r2SCAN, of the electrons alone, at long wavelengths run on Zn2GeS4 (I-42m, No. 121) finished: birefringence Δn = 0.045, optical refractive index = 2.334
r2SCAN, of the electrons alone, at long wavelengths run on Na2Zr(OH)6 (P-3, No. 147) finished: birefringence Δn = 0.068, optical refractive index = 1.628
r2SCAN, of the electrons alone, at long wavelengths run on K2Mg3Te4 (P1, No. 1) finished: birefringence Δn = 0.139, optical refractive index = 2.139
HSEsol, of the electrons alone, at long wavelengths run on chalcopyrite CdSiAs2 finished: birefringence Δn = 0.017, optical refractive index = 3.268
PBE0, of the electrons alone, at long wavelengths run on SrO2 (I4/mmm, No. 139) finished: birefringence Δn = 0.075, optical refractive index = 1.723
r2SCAN+U, of the electrons alone, at long wavelengths run on Rh2WO6 (P4_2/mnm, No. 136) finished: birefringence Δn = 0.196, optical refractive index = 3.231
r2SCANh, of the electrons alone, at long wavelengths run on Ga2BAs3O12 (P63/m) finished: birefringence Δn = 0.021, optical refractive index = 1.730
r2SCAN, of the electrons alone, at long wavelengths run on γ-Ca2SiO4 finished: birefringence Δn = 0.018, optical refractive index = 1.680; vs lab value: size of the birefringence = 0.012 (γ), refractive index = 1.655 (γ, single crystal, at 589 nm, greatest principal value)
r2SCANh, of the electrons alone, at long wavelengths run on Cs2LiTaO4 (Cmc21) finished: birefringence Δn = 0.010, optical refractive index = 1.665
HSE06, of the electrons alone, at long wavelengths run on Lu2Te4O11 (C2/c) finished: birefringence Δn = 0.275, optical refractive index = 2.039